Compound	Space group	Theory	Result
C₅H₇ClN₂O₃S	No. 14	r²SCAN+rVV10 shifted to the HSE06 gap	refractive index at long wavelengths 1.70; electronic permittivity 2.90; refractive index at 589 nm 1.73; birefringence at long wavelengths 0.218; birefringence at 589 nm 0.243; Abbe number 31
Al6N5P	P31m	PET-OMAD-S (machine-learned potential)	lowest optical phonon at the zone centre (negative if imaginary) 198.5 cm⁻¹; mean lattice thermal conductivity at 300 K 67.95 W/(m K); lattice thermal conductivity across the c axis at 300 K 65.55 W/(m K); lattice thermal conductivity along the c axis at 300 K 72.74 W/(m K); mean lattice thermal conductivity at 300 K with a single isotope of each element 67.98 W/(m K)
PbS(110) deposited on RbErO₂(10-14)	-	r²SCAN+rVV10	work of separation 0.56 J/m²; shortest distance across 2.36 Å; interface dipole 1.82 eV
TeSeO₄	No. 84	HSE06+D3	theoretical band gap 4.84 eV